Crystal & Space group & Functional & Conventional cell volume [Å³] & Number of formula units Z \\
\hline
Ce2AuS4 & C2/m & r2SCAN+rVV10 & 707.8 & 4 \\